First-principles data

compound, symmetry, case, functional, result
monoclinic LiYbP4O12, C2/c, at 300 K, DFT (r2SCAN), cubic force at classical thermal amplitudes (% of harmonic) 13; 100 × τ_4ph⁻¹/τ_total⁻¹ for heat-carrying modes 12; coherences' conductivity κ_C as a percentage of total lattice thermal conductivity 17
CaBe2P2, P-3m1, at 600 K, DFT (r2SCAN), cubic force at classical thermal amplitudes (% of harmonic) 27; 100 × τ_4ph⁻¹/τ_total⁻¹ for heat-carrying modes 12; coherences' conductivity κ_C as a percentage of total lattice thermal conductivity 2
orthorhombic LaMg2VN4, Pmn21, at 600 K, DFT (r2SCAN), cubic force at classical thermal amplitudes (% of harmonic) 21; 100 × τ_4ph⁻¹/τ_total⁻¹ for heat-carrying modes 7; coherences' conductivity κ_C as a percentage of total lattice thermal conductivity 13
Cu2InAlTe4, I-4, at 300 K, r²SCAN+rVV10, cubic force at classical thermal amplitudes (% of harmonic) 21; 100 × τ_4ph⁻¹/τ_total⁻¹ for heat-carrying modes 17; coherences' conductivity κ_C as a percentage of total lattice thermal conductivity 1
trigonal BaRhAsO6, P312, at 600 K, DFT (r2SCAN), cubic force at classical thermal amplitudes (% of harmonic) 20; 100 × τ_4ph⁻¹/τ_total⁻¹ for heat-carrying modes 11; coherences' conductivity κ_C as a percentage of total lattice thermal conductivity 11
tetragonal SrS3, P-421m, at 300 K, DFT (r2SCAN), cubic force at classical thermal amplitudes (% of harmonic) 20; 100 × τ_4ph⁻¹/τ_total⁻¹ for heat-carrying modes 10; coherences' conductivity κ_C as a percentage of total lattice thermal conductivity 10
tetragonal K5La4Si4O16F, I-4, at 300 K, DFT (r2SCAN), cubic force at classical thermal amplitudes (% of harmonic) 16; 100 × τ_4ph⁻¹/τ_total⁻¹ for heat-carrying modes 7; coherences' conductivity κ_C as a percentage of total lattice thermal conductivity 22
monoclinic La2OS2, P21/c, at 600 K, DFT (r2SCAN), cubic force at classical thermal amplitudes (% of harmonic) 22; 100 × τ_4ph⁻¹/τ_total⁻¹ for heat-carrying modes 6; coherences' conductivity κ_C as a percentage of total lattice thermal conductivity 19
tetragonal GeTe2, I-42d, at 300 K, r²SCAN+rVV10, cubic force at classical thermal amplitudes (% of harmonic) 19; 100 × τ_4ph⁻¹/τ_total⁻¹ for heat-carrying modes 13; coherences' conductivity κ_C as a percentage of total lattice thermal conductivity 5
delafossite LuAgO2, R-3m, at 300 K, DFT (r2SCAN), cubic force at classical thermal amplitudes (% of harmonic) 20; 100 × τ_4ph⁻¹/τ_total⁻¹ for heat-carrying modes 27; coherences' conductivity κ_C as a percentage of total lattice thermal conductivity 1
trigonal CaSnIrO6, P-31c, at 600 K, DFT (r2SCAN), cubic force at classical thermal amplitudes (% of harmonic) 21; 100 × τ_4ph⁻¹/τ_total⁻¹ for heat-carrying modes 8; coherences' conductivity κ_C as a percentage of total lattice thermal conductivity 10
Al5As3Se3, Pmm2, at 300 K, DFT (r2SCAN), cubic force at classical thermal amplitudes (% of harmonic) 16; 100 × τ_4ph⁻¹/τ_total⁻¹ for heat-carrying modes 13; coherences' conductivity κ_C as a percentage of total lattice thermal conductivity 1
orthorhombic CoInGaO4, Imma, at 600 K, r²SCAN+U, cubic force at classical thermal amplitudes (% of harmonic) 24; 100 × τ_4ph⁻¹/τ_total⁻¹ for heat-carrying modes 9; coherences' conductivity κ_C as a percentage of total lattice thermal conductivity 5
BaRuSbO6, P312, at 300 K, DFT (r2SCAN), cubic force at classical thermal amplitudes (% of harmonic) 14; 100 × τ_4ph⁻¹/τ_total⁻¹ for heat-carrying modes 7; coherences' conductivity κ_C as a percentage of total lattice thermal conductivity 2
YAgSeS, Cmm2, at 300 K, DFT (r2SCAN), cubic force at classical thermal amplitudes (% of harmonic) 23; 100 × τ_4ph⁻¹/τ_total⁻¹ for heat-carrying modes 16; coherences' conductivity κ_C as a percentage of total lattice thermal conductivity 12
YMoN3, Cmcm, at 600 K, DFT (r2SCAN), cubic force at classical thermal amplitudes (% of harmonic) 18; 100 × τ_4ph⁻¹/τ_total⁻¹ for heat-carrying modes 7; coherences' conductivity κ_C as a percentage of total lattice thermal conductivity 6
rhombohedral NdOF, -, at 600 K, DFT (r2SCAN), cubic force at classical thermal amplitudes (% of harmonic) 22; 100 × τ_4ph⁻¹/τ_total⁻¹ for heat-carrying modes 9; coherences' conductivity κ_C as a percentage of total lattice thermal conductivity 9
LaTaN3, Cm, at 600 K, DFT (r2SCAN), cubic force at classical thermal amplitudes (% of harmonic) 19; 100 × τ_4ph⁻¹/τ_total⁻¹ for heat-carrying modes 7; coherences' conductivity κ_C as a percentage of total lattice thermal conductivity 12
monoclinic Cr3(PO4)2, P21/c, at 300 K, r²SCAN+U, cubic force at classical thermal amplitudes (% of harmonic) 13; 100 × τ_4ph⁻¹/τ_total⁻¹ for heat-carrying modes 9; coherences' conductivity κ_C as a percentage of total lattice thermal conductivity 6
rhombohedral Mn2CrGeS6, R3, at 300 K, DFT (r2SCAN), cubic force at classical thermal amplitudes (% of harmonic) 19; 100 × τ_4ph⁻¹/τ_total⁻¹ for heat-carrying modes 5; coherences' conductivity κ_C as a percentage of total lattice thermal conductivity 9
rhombohedral Mn3WO6, R3, at 300 K, r²SCAN+U, cubic force at classical thermal amplitudes (% of harmonic) 17; 100 × τ_4ph⁻¹/τ_total⁻¹ for heat-carrying modes 10; coherences' conductivity κ_C as a percentage of total lattice thermal conductivity 12
orthorhombic KV(HPO3)2, Cmc21, at 300 K, r²SCAN+U, cubic force at classical thermal amplitudes (% of harmonic) 15
monoclinic Sr2PdSn2O8, C2/m, at 600 K, DFT (r2SCAN), cubic force at classical thermal amplitudes (% of harmonic) 21; 100 × τ_4ph⁻¹/τ_total⁻¹ for heat-carrying modes 7; coherences' conductivity κ_C as a percentage of total lattice thermal conductivity 7
tetragonal Cu2MnSiTe4, I-42m, at 600 K, r²SCAN+rVV10, cubic force at classical thermal amplitudes (% of harmonic) 30; 100 × τ_4ph⁻¹/τ_total⁻¹ for heat-carrying modes 28; coherences' conductivity κ_C as a percentage of total lattice thermal conductivity 4
Na2Li3FeO4, Pnnm, at 300 K, r²SCAN+U, cubic force at classical thermal amplitudes (% of harmonic) 21; 100 × τ_4ph⁻¹/τ_total⁻¹ for heat-carrying modes 16; coherences' conductivity κ_C as a percentage of total lattice thermal conductivity 24
Ba3MnS5, I4/mcm, at 300 K, r²SCAN+rVV10, cubic force at classical thermal amplitudes (% of harmonic) 21; 100 × τ_4ph⁻¹/τ_total⁻¹ for heat-carrying modes 15; coherences' conductivity κ_C as a percentage of total lattice thermal conductivity 24
BaDy2MnO5, Pnma, at 600 K, r²SCAN+U, cubic force at classical thermal amplitudes (% of harmonic) 20; 100 × τ_4ph⁻¹/τ_total⁻¹ for heat-carrying modes 14; coherences' conductivity κ_C as a percentage of total lattice thermal conductivity 34
tetragonal SrAg2P4O12, P4/nbm, at 600 K, DFT (r2SCAN), cubic force at classical thermal amplitudes (% of harmonic) 19; 100 × τ_4ph⁻¹/τ_total⁻¹ for heat-carrying modes 25; coherences' conductivity κ_C as a percentage of total lattice thermal conductivity 44
orthorhombic MgRuO4, Pnc2, at 600 K, DFT (r2SCAN), cubic force at classical thermal amplitudes (% of harmonic) 23; 100 × τ_4ph⁻¹/τ_total⁻¹ for heat-carrying modes 8; coherences' conductivity κ_C as a percentage of total lattice thermal conductivity 15
Rb2YBiSe4, P2/m, at 300 K, r²SCAN+rVV10, cubic force at classical thermal amplitudes (% of harmonic) 21; 100 × τ_4ph⁻¹/τ_total⁻¹ for heat-carrying modes 8; coherences' conductivity κ_C as a percentage of total lattice thermal conductivity 7
hexagonal Nd3UO6Cl3, P63/m, at 300 K, DFT (r2SCAN), cubic force at classical thermal amplitudes (% of harmonic) 13; 100 × τ_4ph⁻¹/τ_total⁻¹ for heat-carrying modes 7; coherences' conductivity κ_C as a percentage of total lattice thermal conductivity 23
hexagonal MoTe2, P-6m2, at 300 K, r²SCAN+rVV10, cubic force at classical thermal amplitudes (% of harmonic) 14; 100 × τ_4ph⁻¹/τ_total⁻¹ for heat-carrying modes 3; coherences' conductivity κ_C as a percentage of total lattice thermal conductivity 0.00